First-principles data

When Pb$_3$ZrHf$_2$O$_9$ [#123] is calculated with MACE-MPA-0 (machine-learned potential), the volume of the unit cell is 218.2 Å³ and the number of formula units Z is 1.

When Pb$_3$SnSe$_4$ [#12] is calculated with GFN1-xTB (tight binding), the cell volume is 399.6 Å³, the number of formula units Z is 2 and the volume per atom is 24.98 Å³.

We ran PBEsol on Ru$_3$Co$_4$Sn$_2$ [#164] (remark: not the ground state) and found that its unit-cell volume (Z = 1) is 121.4 Å³.

We ran r²SCAN on FrK$_2$I$_2$Br [#8] and found that its cell volume V (Z = 4) is 1124 Å³.

When InW [#221] is calculated with LDA, the volume of the conventional unit cell is 34.30 Å³ and the number of atoms in the cell is 2.

When Zr$_2$TiRh$_2$In$_3$ [#38] is calculated with r²SCAN, the unit cell volume is 308.3 Å³ and the number of formula units Z is 2.

We ran r²SCAN on ordered Sr$_{0.5}$Ca$_{0.5}$AgAuSi$_2$ [#21] and found that its cell volume is 388.4 Å³, its number of atoms in the cell is 20 and its volume per atom is 19.42 Å³.

We ran SevenNet-l3i5 (machine-learned potential) on HfIr$_2$Ga [#69] and found that its cell volume V (16 atoms) is 252.1 Å³ and its volume per atom is 15.76 Å³.

When LiMgCd6 [P-6m2] is calculated with r²SCAN, the volume of the unit cell is 162.6 Å³ and the number of formula units Z is 1.

We ran PBE on TaSiC2 [R3m] and found that its unit cell volume (hexagonal axes) is 149.2 Å³ and its number of atoms in the cell is 12.

When Hf$_3$TeSe$_5$ [#157] is calculated with r2SCAN+D4, the unit cell volume is 242.9 Å³ and the number of formula units Z is 1.

We ran r²SCAN on CuSi$_2$P$_3$ [#9] and found that its volume of the conventional unit cell is 427.9 Å³ and its number of formula units Z is 4.

When BaLu$_2$O$_4$ [#63] is calculated with PBEsol, the conventional cell volume (28 atoms) is 412.0 Å³.

When tetragonal LaC$_2$ [#139] is calculated with PBEsol, the volume of the conventional unit cell (Z = 2) is 98.82 Å³.

When Au$_3$TaSe$_4$ [#215] is calculated with r2SCAN+rVV10, the unit-cell volume is 217.3 Å³ and the number of formula units Z is 1.

We ran r2SCAN+rVV10 on CsKS$_3$ [#36] and found that its unit cell volume (20 atoms) is 594.6 Å³.

We ran MACE-MPA-0 (machine-learned potential) on CaAgZn$_2$Al [#44] and found that its unit cell volume is 201.7 Å³ and its number of formula units Z is 2.

When FeB-type YNi is calculated with PBEsol, the conventional cell volume is 154.6 Å³, the number of atoms in the cell is 8 and the volume per atom is 19.32 Å³.

We ran r²SCAN on CaIn$_4$As$_2$ [#12] and found that its cell volume is 361.8 Å³ and its number of atoms in the cell is 14.

We ran PBEsol on Sr$_3$Sb$_2$P [#189] and found that its unit cell volume (Z = 2) is 397.3 Å³.

We ran PBE on Sc$_2$Mn$_{21}$C$_6$ [#225] and found that its unit cell volume (116 atoms) is 1177 Å³.

We ran r2SCAN+U on Hg$_2$MoF$_5$ [#12] and found that its volume of the unit cell (Z = 2) is 295.4 Å³.

When CuPt-ordered In$_{0.5}$Ga$_{0.5}$Sb is calculated with PBEsol, the unit cell volume (hexagonal axes, 12 atoms) is 379.2 Å³.

When CdHfSiO$_5$ [#15] is calculated with MACE-MPA-0 (machine-learned potential), the unit-cell volume (Z = 4) is 430.9 Å³.